Compound  Space group  System  Method  Result
Al3Hf2Os  No. 194  NSP calculation  r2SCAN meta-GGA  mass per unit volume 10.43 g cm⁻³; cohesive energy (E_coh) 5.91 eV/atom; electronic DOS g(E_F) 0.62 per eV per atom
MnNi4In  F-43m  -  r2SCAN meta-GGA  mass per unit volume 8.80 g cm⁻³; signed distance to the hull of all other phases (positive above) 77 meV per atom; cohesive energy (E_coh) 4.17 eV/atom; electronic DOS g(E_F) 0.60 per eV per atom